Calculated properties

formula	space group	theory	heat of formation [eV atom⁻¹]	expt.
Nb-Ru-Co-Al compound NbRuCoAl	Pmmm	r²SCAN	-0.5	-
Na3As-type sodium antimonide	-	r²SCAN+rVV10	-0.6	formation enthalpy -47.2 kcal/mol (Na3Bi type, 298 K)